First-principles data

Within r2SCAN, Ta4Nb3Ru in P4/mmm, No. 123 is found to have an occupation n_5d per Ta atom of 3.9, a mean energy of the filled tantalum 5d states measured from the Fermi level of -2.02 eV, an occupation n_4d per Nb atom of 4.3, a mean energy of the filled niobium 4d states measured from the Fermi level of -1.80 eV, an occupation n_4d per Ru atom of 7.3 and a mean energy of the filled ruthenium 4d states measured from the Fermi level of -3.12 eV. Au3In3Sb in R-3, No. 148 was studied in r2SCAN, where its occupation n_5s per Sb atom equals 1.8, its mean energy of the filled antimony 5s states measured from the Fermi level equals -9.06 eV, its occupation n_5p per Sb atom equals 3.3 and its mean energy of the filled antimony 5p states measured from the Fermi level equals -3.58 eV. Within r2SCAN+rVV10, SrCuPS4 in I-4, No. 82 is found to have an occupation n_3d per Cu atom of 9.7, an occupied Cu 3d band center relative to the valence band maximum of -1.73 eV, an occupation n_3p per P atom of 2.9, an occupation n_3p per S atom of 4.8 and an occupied S 3p band center relative to the valence band maximum of -3.23 eV. Within r2SCAN+rVV10, C6H14ClNO3Zn in P-1 is found to have an occupation n_2p per N atom of 3.5, an occupied N 2p band center relative to the valence band maximum of -4.42 eV, an occupation n_1s per H atom of 0.7, an occupied H 1s band center relative to the valence band maximum of -5.22 eV, an occupation n_3d per Zn atom of 10 and an occupied Zn 3d band center relative to the valence band maximum of -4.54 eV. Within r2SCAN, Zr3FeSi3 in C2/m is found to have an occupation n_4d per Zr atom of 3.2, a mean energy of the filled zirconium 4d states measured from the Fermi level of -2.26 eV, an occupation n_3d per Fe atom of 6.9, a mean energy of the filled iron 3d states measured from the Fermi level of -2.32 eV, an occupation n_3p per Si atom of 3.0 and a mean energy of the filled silicon 3p states measured from the Fermi level of -3.54 eV. YZr2Cu4Ge4 in Immm was studied in r2SCAN, where its occupation n_4d per Y atom equals 2.3, its mean energy of the filled yttrium 4d states measured from the Fermi level equals -2.98 eV, its occupation n_4d per Zr atom equals 3.1, its mean energy of the filled zirconium 4d states measured from the Fermi level equals -2.82 eV, its occupation n_3d per Cu atom equals 9.7 and its mean energy of the filled copper 3d states measured from the Fermi level equals -3.94 eV. Within r2SCAN+U, LaCrO4 in P2_1/c, No. 14 is found to have an occupation n_5d per La atom of 1.0, an occupied La 5d band center relative to the valence band maximum of -4.58 eV, an occupation n_4f per La atom of 0.2, an occupied La 4f band center relative to the valence band maximum of -3.58 eV, an occupation n_3d per Cr atom of 3.9 and an occupied Cr 3d band center relative to the valence band maximum of -4.89 eV. Li3TlTh2Te6 in C2/m, No. 12 was studied in r2SCAN+rVV10, where its occupation n_5s per Te atom equals 1.7, its occupied Te 5s band center relative to the valence band maximum equals -10.95 eV, its occupation n_5p per Te atom equals 4.6 and its occupied Te 5p band center relative to the valence band maximum equals -2.52 eV. Within r2SCAN, Ti3Pt3Al2 in P63/mcm is found to have an occupation n_3d per Ti atom of 2.8, a mean energy of the filled titanium 3d states measured from the Fermi level of -2.00 eV, an occupation n_5d per Pt atom of 8.9, a mean energy of the filled platinum 5d states measured from the Fermi level of -4.40 eV, an occupation n_3p per Al atom of 2.5 and a mean energy of the filled aluminum 3p states measured from the Fermi level of -4.31 eV. Within r2SCAN, Sc5Pd6Ga in Immm, No. 71 is found to have an occupation n_3d per Sc atom of 1.7, a mean energy of the filled scandium 3d states measured from the Fermi level of -2.58 eV, an occupation n_4d per Pd atom of 9.3, a mean energy of the filled palladium 4d states measured from the Fermi level of -3.69 eV, an occupation n_4s per Ga atom of 1.3 and a mean energy of the filled gallium 4s states measured from the Fermi level of -6.66 eV. Ni7Pt3 in Pmm2, No. 25 was studied in r2SCAN, where its occupation n_3d per Ni atom equals 8.8, its mean energy of the filled nickel 3d states measured from the Fermi level equals -2.25 eV, its occupation n_5d per Pt atom equals 9.0 and its mean energy of the filled platinum 5d states measured from the Fermi level equals -3.70 eV. V5Ge3B in P6_3/mcm, No. 193 was studied in r2SCAN, where its occupation n_2p per B atom equals 2.5 and its mean energy of the filled boron 2p states measured from the Fermi level equals -3.81 eV. Within r2SCAN, Ta2Cr3Si in R-3m is found to have an occupation n_5d per Ta atom of 4.0, a mean energy of the filled tantalum 5d states measured from the Fermi level of -2.35 eV, an occupation n_3d per Cr atom of 5.2, a mean energy of the filled chromium 3d states measured from the Fermi level of -2.13 eV, an occupation n_3p per Si atom of 2.9 and a mean energy of the filled silicon 3p states measured from the Fermi level of -4.32 eV. Within r2SCAN, WRhPt6 in I4/mmm, No. 139 is found to have an occupation n_5d per W atom of 4.7, a mean energy of the filled tungsten 5d states measured from the Fermi level of -4.25 eV, an occupation n_4d per Rh atom of 8.2, a mean energy of the filled rhodium 4d states measured from the Fermi level of -3.46 eV, an occupation n_5d per Pt atom of 8.9 and a mean energy of the filled platinum 5d states measured from the Fermi level of -3.75 eV. AgBiO3 in C2/m, No. 12 was studied in r2SCAN, where its occupation n_4d per Ag atom equals 9.8, its mean energy of the filled silver 4d states measured from the Fermi level equals -1.72 eV, its occupation n_6s per Bi atom equals 1.1, its mean energy of the filled bismuth 6s states measured from the Fermi level equals -9.64 eV, its occupation n_6p per Bi atom equals 1.1 and its mean energy of the filled bismuth 6p states measured from the Fermi level equals -4.82 eV. Sr2AgBi in P4/mmm was studied in r2SCAN+rVV10, where its occupation n_4d per Ag atom equals 9.9, its mean energy of the filled silver 4d states measured from the Fermi level equals -4.62 eV, its occupation n_6s per Bi atom equals 1.9, its mean energy of the filled bismuth 6s states measured from the Fermi level equals -10.50 eV, its occupation n_6p per Bi atom equals 4.7 and its mean energy of the filled bismuth 6p states measured from the Fermi level equals -1.86 eV. Within r2SCAN, K2SnCl4·H2O in Pnma is found to have an occupation n_3p per K atom of 6.0, an occupied K 3p band center relative to the valence band maximum of -12.07 eV, an occupation n_5s per Sn atom of 1.9, an occupied Sn 5s band center relative to the valence band maximum of -4.12 eV, an occupation n_5p per Sn atom of 1.2 and an occupied Sn 5p band center relative to the valence band maximum of -2.57 eV. ordered Hf0.5Zr0.5In in P4/mmm, No. 123 was studied in r2SCAN, where its occupation n_5d per Hf atom equals 3.0, its mean energy of the filled hafnium 5d states measured from the Fermi level equals -1.76 eV, its occupation n_4d per Zr atom equals 3.2, its mean energy of the filled zirconium 4d states measured from the Fermi level equals -1.65 eV, its occupation n_5s per In atom equals 1.0 and its mean energy of the filled indium 5s states measured from the Fermi level equals -6.29 eV. Ag4AuGa3 in I4/mmm, No. 139 was studied in r2SCAN, where its occupation n_4p per Ga atom equals 2.4 and its mean energy of the filled gallium 4p states measured from the Fermi level equals -3.80 eV. Hf4ZnPN2 in P-6m2, No. 187 was studied in r2SCAN, where its occupation n_2p per N atom equals 4.1 and its mean energy of the filled nitrogen 2p states measured from the Fermi level equals -5.64 eV. Zr4Rh3Pd in Pm was studied in r2SCAN, where its occupation n_4d per Zr atom equals 2.9, its mean energy of the filled zirconium 4d states measured from the Fermi level equals -2.58 eV, its occupation n_4d per Rh atom equals 8.3, its mean energy of the filled rhodium 4d states measured from the Fermi level equals -3.04 eV, its occupation n_4d per Pd atom equals 9.2 and its mean energy of the filled palladium 4d states measured from the Fermi level equals -4.10 eV. rock-salt GdP was studied in r2SCAN, where its occupation n_5d per Gd atom equals 2.0, its occupation n_4f per Gd atom equals 7.1, its mean energy of the filled gadolinium 4f states measured from the Fermi level equals -4.77 eV, its occupation n_3p per P atom equals 3.9 and its mean energy of the filled phosphorus 3p states measured from the Fermi level equals -2.01 eV. BaAgGa11 in C2/m, No. 12 was studied in r2SCAN, where its occupation n_5p per Ba atom equals 5.9, its mean energy of the filled barium 5p states measured from the Fermi level equals -13.81 eV, its occupation n_4d per Ag atom equals 9.7, its mean energy of the filled silver 4d states measured from the Fermi level equals -5.85 eV, its occupation n_4s per Ga atom equals 1.2 and its mean energy of the filled gallium 4s states measured from the Fermi level equals -5.57 eV. Within r2SCAN+rVV10, GeAsTe in Pnna, No. 52 is found to have an occupation n_4s per Ge atom of 1.4, an occupied Ge 4s band center relative to the valence band maximum of -8.97 eV, an occupation n_4p per Ge atom of 2.5, an occupation n_4s per As atom of 1.7, an occupied As 4s band center relative to the valence band maximum of -10.25 eV and an occupation n_4p per As atom of 3.3. Within r2SCAN+rVV10, Nb4Pd3Se12 in C2/m, No. 12 is found to have an occupation n_4d per Pd atom of 8.9, a mean energy of the filled palladium 4d states measured from the Fermi level of -3.97 eV, an occupation n_4d per Nb atom of 4.0, an occupation n_4p per Se atom of 4.3 and a mean energy of the filled selenium 4p states measured from the Fermi level of -3.51 eV. Within r2SCAN, MnGe in P63/mmc is found to have an occupation n_3d per Mn atom of 5.7, a mean energy of the filled manganese 3d states measured from the Fermi level of -2.76 eV, an occupation n_4s per Ge atom of 1.6, a mean energy of the filled germanium 4s states measured from the Fermi level of -8.70 eV, an occupation n_4p per Ge atom of 3.1 and a mean energy of the filled germanium 4p states measured from the Fermi level of -2.89 eV. Within r2SCAN, Co2NiGa2 in Cmcm is found to have an occupation n_3d per Co atom of 7.9, a mean energy of the filled cobalt 3d states measured from the Fermi level of -2.32 eV, an occupation n_3d per Ni atom of 8.9, a mean energy of the filled nickel 3d states measured from the Fermi level of -2.12 eV, an occupation n_4s per Ga atom of 1.1 and a mean energy of the filled gallium 4s states measured from the Fermi level of -7.78 eV. Within r2SCAN, CaBiRhO6 in P-31c, No. 163 is found to have an occupation n_6s per Bi atom of 1.1, a mean energy of the filled bismuth 6s states measured from the Fermi level of -9.13 eV, an occupation n_6p per Bi atom of 1.1, a mean energy of the filled bismuth 6p states measured from the Fermi level of -4.58 eV, an occupation n_4d per Rh atom of 6.6 and a mean energy of the filled rhodium 4d states measured from the Fermi level of -4.30 eV. Within r2SCAN, DyCr4Al8 in I4/mmm, No. 139 is found to have an occupation n_5d per Dy atom of 2.3, a mean energy of the filled dysprosium 5d states measured from the Fermi level of -2.47 eV, an occupation n_3d per Cr atom of 5.1, a mean energy of the filled chromium 3d states measured from the Fermi level of -2.46 eV, an occupation n_3p per Al atom of 2.2 and a mean energy of the filled aluminum 3p states measured from the Fermi level of -3.65 eV. Mn2Fe3Sb(PO4)6 in R3, No. 146 was studied in r2SCAN+U, where its occupation n_3d per Mn atom equals 5.1, its occupied Mn 3d band center relative to the valence band maximum equals -2.09 eV, its occupation n_3d per Fe atom equals 5.6, its occupied Fe 3d band center relative to the valence band maximum equals -6.09 eV, its occupation n_5s per Sb atom equals 0.7 and its occupied Sb 5s band center relative to the valence band maximum equals -10.91 eV. Within r2SCAN+U, Cr2SnGeO8 in C2/m, No. 12 is found to have an occupation n_4s per Ge atom of 0.6, an occupied Ge 4s band center relative to the valence band maximum of -8.50 eV, an occupation n_4p per Ge atom of 0.9, an occupied Ge 4p band center relative to the valence band maximum of -5.43 eV, an occupation n_2p per O atom of 4.9 and an occupied O 2p band center relative to the valence band maximum of -3.43 eV. Ba3Co4Si16 in I4/mmm, No. 139 was studied in r2SCAN, where its occupation n_5p per Ba atom equals 5.9, its mean energy of the filled barium 5p states measured from the Fermi level equals -13.05 eV, its occupation n_3d per Co atom equals 8.1, its mean energy of the filled cobalt 3d states measured from the Fermi level equals -1.99 eV, its occupation n_3p per Si atom equals 2.8 and its mean energy of the filled silicon 3p states measured from the Fermi level equals -3.80 eV.